Computed values

Formula, Space group, Case, Method, Result
tetragonal Ba1 Ge2 P2, "P42mc, No. 105", at a temperature of 600 K, DFT (r2SCAN), lattice thermal conductivity 1.1 W/(m·K); lattice thermal conductivity without isotope scattering 1.1 W/(m·K); κ_lat (grain size 100 nm) 0.80 W/(m·K); phonon thermal diffusivity D_ph 0.69 mm²/s; constant-volume volumetric heat capacity ρc_v 1.62 MJ/(m³ K); heat-capacity-weighted relative anharmonic linewidth (% of phonon frequency) 4.0
hexagonal Au1 Cu1 Ga2 O4, "P-6m2, No. 187", at a temperature of 600 K, DFT (r2SCAN), lattice thermal conductivity 8.7 W/(m·K); lattice thermal conductivity without isotope scattering 8.7 W/(m·K); κ_lat (grain size 100 nm) 5.7 W/(m·K); phonon thermal diffusivity D_ph 2.6 mm²/s; constant-volume volumetric heat capacity ρc_v 3.37 MJ/(m³ K); heat-capacity-weighted relative anharmonic linewidth (% of phonon frequency) 4.3
tetragonal aluminium sulfide, -, at a temperature of 600 K, DFT (r2SCAN), phonon thermal conductivity along the a axis 3.2 W/(m·K); κ_L along b 3.2 W/(m·K); κ_lat (c axis) 3.1 W/(m·K)
tetragonal Ag2 Cd1 O4, "I41/amd, No. 141", at a temperature of 300 K, DFT (r2SCAN), lattice thermal conductivity 12 W/(m·K); lattice thermal conductivity without isotope scattering 13 W/(m·K); κ_lat (grain size 100 nm) 9.4 W/(m·K); phonon thermal diffusivity D_ph 5.4 mm²/s; constant-volume volumetric heat capacity ρc_v 2.32 MJ/(m³ K); heat-capacity-weighted relative anharmonic linewidth (% of phonon frequency) 2.0
hexagonal Ba5 Br2 O9 Ru2, "P63/mmc, No. 194", at a temperature of 600 K, DFT (r2SCAN), phonon thermal conductivity along the a axis 0.89 W/(m·K); κ_L along b 0.89 W/(m·K); κ_lat (c axis) 0.47 W/(m·K)
monoclinic Ce2 Rb3 Te6 Y1, "C2/m, No. 12", at a temperature of 300 K, r²SCAN+rVV10, phonon thermal conductivity along the a axis 2.7 W/(m·K); κ_L along b 2.4 W/(m·K); κ_lat (c axis) 1.8 W/(m·K)
quartz-type boron phosphate, -, at a temperature of 600 K, DFT (r2SCAN), phonon thermal conductivity along the a axis 5.2 W/(m·K); κ_L along b 5.2 W/(m·K); κ_lat (c axis) 9.7 W/(m·K)
triclinic C2 Fe1 Mg1 O6, "P-1, No. 2", at a temperature of 300 K, r²SCAN+U, lattice thermal conductivity 9.6 W/(m·K); lattice thermal conductivity without isotope scattering 9.7 W/(m·K); κ_lat (grain size 100 nm) 7.6 W/(m·K); phonon thermal diffusivity D_ph 3.6 mm²/s; constant-volume volumetric heat capacity ρc_v 2.66 MJ/(m³ K); heat-capacity-weighted relative anharmonic linewidth (% of phonon frequency) 1.3